Simulation summary

Al4As3Sb in I-42m by PBEsol (remark: without LO-TO splitting) => highest phonon wavenumber at q = 0 (without LO–TO splitting) 368 cm-1
VBr₂ in P-3m1 by HSE06+D3 => theoretical E_g^dir 3.99 eV, calculated density 4.81 g cm⁻³; vs measured: density 4.58 g/cm³ (hexagonal)
LaCo₃O₆ in C2/m by r²SCAN+U => V/N 11.6 Å³/atom
KAg₂P in Fddd by r²SCAN+rVV10 => static dielectric constant 15.4
NbO2Br in Cmcm by r2SCAN => calculated density 4.24 g cm⁻³, decomposition energy (negative if stable) 185 meV atom⁻¹, cohesive energy of the solid 5.53 eV/atom
AgTeS in Pmn2₁ by r2SCAN => E_f -0.04 eV/atom
LuCuPI in P3m1 by PET-OMat-S+D3(BJ) (machine-learned potential) => frequency of the lowest Γ-point optical mode (negative values denote imaginary frequencies) 21.64 cm-1
B2 YMg in Pm-3m by r2SCAN => C44 45.42 GPa, ħω_p (directional average) 4.189 eV, direction-averaged ρλ 11.65 10⁻¹⁶ Ω m², ν_VRH 0.243; vs measured: C44 39 GPa
ordered In₀.₅Al₀.₅N in R-3m by PBEsol on HSE06 bands + SOC => orientation-averaged electron mobility at room temperature 1098 cm²/(V s), basal-plane electron mobility at room temperature 1045 cm²/(V s), electron mobility along the c axis at room temperature 1203 cm²/(V s), μ_h (300 K, directional average) 73.73 cm²/(V s), basal-plane μ_p at room temperature 52.17 cm²/(V s), c-axis hole mobility at room temperature 116.8 cm²/(V s)
ordered Mg₀.₅Zn₀.₅O in P3m1 by r²SCAN+D4 (remark: doubtful: it includes the strain energy of another functional's geometry) => relative energy E_rel (reference: Cm structure) 2.01 meV atom⁻¹
cubic perovskite CaPdH₃ by PBE => V/N 10.3 Å³/atom
Fe₄IrAl₈ in I4/mmm, u: 6.6, double counting: fixed, kelvin: 600 by PBEsol+DMFT at 600 K with U = 6.6 eV and a fixed double counting, paramagnetic => theoretical paramagnetic-phase band gap from dynamical mean-field theory 0.0 eV, DMFT mass enhancement 1.3, DMFT electronic specific heat coefficient per formula unit 8.5 mJ/(mol K²), largest PM-state long-lived site magnetic moment along one axis calculated with DMFT 0.2 μB, maximum root-mean-square z component of the instantaneous local moment in DMFT 1.61 μB